{"compound": "TcP₃", "space_group": "Pnma", "method": "r2SCAN", "formation enthalpy [eV atom⁻¹]": -0.53}
{"compound": "SrCaSbH", "space_group": "Cmcm", "method": "HSE06", "formation enthalpy [eV atom⁻¹]": -1.03}
{"compound": "antiperovskite Ce3AlN", "space_group": "Pm-3m", "method": "r2SCAN+rVV10", "formation enthalpy [eV atom⁻¹]": -0.87}
{"compound": "CaAu₅", "space_group": "F4̄3m", "method": "r2SCAN+rVV10", "formation enthalpy [eV atom⁻¹]": -0.42}
{"compound": "AlB2-type LuB₂", "method": "r2SCAN", "formation enthalpy [eV atom⁻¹]": -0.77}
{"compound": "LaPdGe", "space_group": "I4₁md", "method": "r2SCAN", "formation enthalpy [eV atom⁻¹]": -1.01}
{"compound": "MnSO₄", "space_group": "Pmn2₁", "method": "HSE06", "formation enthalpy [eV atom⁻¹]": -1.70, "experimental value": "MnSO4 (Cmcm): formation enthalpy = -1065.3 kJ/mol (298 K)"}
{"compound": "Ta₄SiSb₂I₂", "space_group": "C2/m", "method": "r2SCAN+rVV10", "formation enthalpy [eV atom⁻¹]": -0.22}
{"compound": "CsRu2P2", "space_group": "I4/mmm", "method": "r2SCAN", "formation enthalpy [eV atom⁻¹]": -0.75}
{"compound": "MoH₂", "space_group": "P6₃mc", "method": "r2SCAN", "formation enthalpy [eV atom⁻¹]": 0.07}
{"compound": "Bi₂Sn₅I₁₀", "space_group": "P3̄m1", "method": "r2SCAN+rVV10", "formation enthalpy [eV atom⁻¹]": -0.45}
{"compound": "LiPtH", "space_group": "P4/mmm", "method": "r2SCAN", "formation enthalpy [eV atom⁻¹]": -0.49}
{"compound": "CsBiSn₂O₆", "space_group": "P4/mmm", "method": "PBE", "formation enthalpy [eV atom⁻¹]": -1.35}
{"compound": "LiLaI₂", "space_group": "P6̄m2", "method": "r2SCAN+rVV10", "formation enthalpy [eV atom⁻¹]": -1.30}
{"compound": "Mg₂Ni₄In₃", "space_group": "R3̄m", "method": "r2SCAN", "formation enthalpy [eV atom⁻¹]": -0.20}
{"compound": "BeNF7", "space_group": "R3m", "method": "optB86b-vdW", "formation enthalpy [eV atom⁻¹]": -1.33}
{"compound": "CsBeF₃", "space_group": "Cmc2₁", "method": "r2SCAN", "formation enthalpy [eV atom⁻¹]": -3.38}
{"compound": "Rb3(CN)(N3)Br", "space_group": "P1", "method": "r2SCAN", "formation enthalpy [eV atom⁻¹]": -0.63}
{"compound": "SrNiIr", "space_group": "Imma", "method": "r2SCAN", "formation enthalpy [eV atom⁻¹]": -0.18}
{"compound": "MgHfNi₂Bi₂", "space_group": "P4̄m2", "method": "r2SCAN+rVV10", "formation enthalpy [eV atom⁻¹]": -0.36}
{"compound": "Ca₅SnSb₂", "space_group": "I4/mcm", "method": "PBEsol", "formation enthalpy [eV atom⁻¹]": -0.90}
{"compound": "Sc2SnF8", "space_group": "Cmmm", "method": "r2SCAN+rVV10", "formation enthalpy [eV atom⁻¹]": -3.75}
{"compound": "PtTl", "space_group": "P6₃/mmc", "method": "r2SCAN", "formation enthalpy [eV atom⁻¹]": -0.04}
{"compound": "ZrTiB₄", "space_group": "P6/mmm", "method": "PBE", "formation enthalpy [eV atom⁻¹]": -1.02}
{"compound": "CuCr₂O₄(SO₄)₂", "space_group": "P1̄", "method": "r2SCAN", "formation enthalpy [eV atom⁻¹]": -1.50}
{"compound": "In₃P₂As", "space_group": "I4̄m2", "method": "LDA", "formation enthalpy [eV atom⁻¹]": -0.20}
{"compound": "PaUCo₂", "space_group": "C2", "method": "r2SCAN", "formation enthalpy [eV atom⁻¹]": -0.16}
{"compound": "Li2SiO3", "space_group": "Cmc21", "method": "PBE", "formation enthalpy [eV atom⁻¹]": -2.53, "experimental value": "formation enthalpy = -1649.5 kJ/mol (orthorhombic, 298.15 K)"}
{"compound": "xenotime-type ScPO₄", "method": "PBEsol", "formation enthalpy [eV atom⁻¹]": -3.03}
{"compound": "LiZnHB₂O₅", "space_group": "P1", "method": "HSE06", "formation enthalpy [eV atom⁻¹]": -2.07}
{"compound": "PdPO4", "space_group": "C2/c", "method": "r2SCAN", "formation enthalpy [eV atom⁻¹]": -1.50}
{"compound": "PbLa₂ZrO₆", "space_group": "I4̄2m", "method": "SevenNet-l3i5 (machine-learned potential)", "formation enthalpy [eV atom⁻¹]": -2.55}